TiTaCo₄Ag₂ [P4̄m2] was studied in MACE-MPA-0 (machine-learned potential), where its unit cell volume equals 108.8 Å³ and its number of formula units Z equals 1.